{"compound": "La₃AlO₆", "space_group": "Cmc2₁", "system": "iron incorporated on the aluminum sublattice (FeAl)", "method": "r2SCAN with HSE06 band edges", "remark": "further charges may be stable; Its formation energy is below zero at every Fermi level, so either the crystal takes up this defect in bulk, or a competing phase that would limit it isn't listed", "triple donor level (2+/3+) below Ec [eV]": 5.35, "double donor level (+/2+) above Ev [eV]": 1.09, "double donor level (+/2+) below Ec [eV]": 4.71, "donor level (0/+) above Ev [eV]": 1.41, "donor ionization energy (0/+) [eV]": 4.39}
{"compound": "Rb₂HgAuI₆", "space_group": "C2/m", "method": "r2SCAN+rVV10", "separation of the two highest valence bands in the VBM spin channel [eV]": 0.94}